Calculated properties

With GGA-PBEsol, we obtain for ZrCoZnIn intermetallic (F-43m) a volume of the unit cell of 253.3 Å³, a number of atoms in the cell of 16 and a volume per atom of 15.83 Å³.
Calculations on MoGeSi (I4mm) with GGA-PBEsol yield a volume of the unit cell (6 atoms) of 84.24 Å³.
Calculations on strontium lanthanum aluminum oxide (SrLa2Al3O9) (P4/mmm) with r²SCAN yield a volume of the unit cell of 163.5 Å³ and a number of atoms in the cell of 15.
With PET-OMAD-S (machine-learned potential), we obtain for In4Sb3P (P-43m) a volume of the unit cell of 256.5 Å³ and a number of atoms in the cell of 8.
Calculations on potassium tantalum bismuth oxide (K2TaBiO6) (Amm2) with r2SCAN+D3(BJ)-ATM yield a volume of the unit cell (Z = 2) of 270.9 Å³ and a volume per atom of 13.54 Å³.
With r²SCAN, we obtain for RbNa4SnSb (R3m) a volume of the unit cell (hexagonal axes, Z = 3) of 662.3 Å³.
With PBE+U, we obtain for barium nickel cobalt oxide (Ba2NiCo2O6) (R-3m) a volume of the unit cell (hexagonal axes) of 490.4 Å³ and a number of atoms in the cell of 33.
Calculations on hafnium sulfide (HfS3) (P21/m) with PET-OMat-S+D3(BJ) (machine-learned potential) yield a volume of the unit cell of 158.4 Å³ and a number of formula units Z of 2.
Calculations on Mo2W5 intermetallic (R-3m) with OFR2 yield a volume of the unit cell (hexagonal axes, Z = 3) of 329.1 Å³.
With r2SCAN+rVV10, we obtain for Sb2Po2Te (R-3m) a volume of the unit cell (hexagonal axes, Z = 3) of 511.5 Å³.
Calculations on thallium copper iodide (TlCuI3) (P63/mmc) with SevenNet-l3i5 (machine-learned potential) yield a volume of the unit cell (10 atoms) of 342.5 Å³.
Calculations on Ca4AuGa intermetallic (P4/mmm) with WC yield a volume of the unit cell of 172.0 Å³ and a number of atoms in the cell of 6.